Task: estimate the r²SCAN+U result for TlNi2GeVO7 (space group R-3).
Answer: conventional cell volume (hexagonal axes) 939.6 Å³ and number of atoms in the cell 72